{"formula": "GeSi2O6", "sg": "C222", "xc": "rigid-ion Morse (force field)", "unit cell volume (Z = 2) [Å³]": 268.0}
{"formula": "MnHoPS", "sg": "Pnma", "xc": "r2SCAN+rVV10", "unit-cell volume [Å³]": 693.1, "number of atoms in the cell": 32, "volume per atom [Å³]": 21.66}